DFT results

Rb$_{3}$KMg$_{2}$F$_{9}$ (P$\bar{3}$m1, #164); HSE06; calculated spin-resolved band gap (one channel) 9.12 eV
Cs2Np2PuTe6 (C2/m); HSE06; calculated spin-resolved band gap (one channel) 2.64 eV
YAm$_{4}$O$_{9}$ (Imm2, #44); HSE06; calculated spin-resolved band gap (one channel) 5.29 eV
Na3Ce3CrO8 (R-3m); HSE06; calculated spin-resolved band gap (one channel) 5.01 eV
Cs$_{2}$RbCu$_{2}$Br$_{6}$ (C2/m, #12); HSE06; calculated spin-resolved band gap (one channel) 4.50 eV
Sr$_{3}$LaMn$_{4}$O$_{12}$ (P$\bar{4}$2m, #111); HSE06; calculated spin-resolved band gap (one channel) 3.46 eV
Rb$_{2}$NaMnBr$_{6}$ (Fm$\bar{3}$m, #225); HSE06; calculated spin-resolved band gap (one channel) 4.54 eV
BaGa(PO$_{4}$)$_{2}$ (C2/m, #12); HSE06; calculated spin-resolved band gap (one channel) 7.06 eV
SrAg$_{2}$AuBr$_{8}$ (P2/m, #10); HSE06; calculated spin-resolved band gap (one channel) 0.80 eV
Cs$_{3}$InPu$_{2}$Br$_{9}$ (C2/m, #12); HSE06; calculated spin-resolved band gap (one channel) 3.71 eV
Sc$_{3}$I$_{7}$Br (P3m1, #156); HSE06; calculated spin-resolved band gap (one channel) 2.98 eV
Na$_{3}$Mn$_{3}$VSe$_{8}$ (R$\bar{3}$m, #166); HSE06; calculated spin-resolved band gap (one channel) 2.31 eV
Ba$_{5}$Sr$_{2}$Ta$_{3}$O$_{15}$ (I4, #79); HSE06; calculated spin-resolved band gap (one channel) 5.71 eV
AgV$_{4}$Te$_{8}$ (F$\bar{4}$3m, #216); HSE06; calculated spin-resolved band gap (one channel) 0.81 eV
quadruple perovskite CeCu3Mn4O12; HSE06; calculated spin-resolved band gap (one channel) 2.40 eV
V6O13 (C2/m); HSE06; calculated spin-resolved band gap (one channel) 3.71 eV